Simulation summary

γ-ZrH (P42/mmc) by PBE -> unit cell volume 52.49 Å³, number of atoms in the cell 4, volume per atom 13.12 Å³
Au4BeCd3 (No. 139) by r2SCAN+rVV10 -> unit cell volume (16 atoms) 293.8 Å³
face-centered cubic Pt by TPSS -> unit cell volume (4 atoms) 61.40 Å³
Mo2MnSi2 (No. 127) by r2SCAN -> unit cell volume 140.3 Å³, number of atoms in the cell 10, volume per atom 14.03 Å³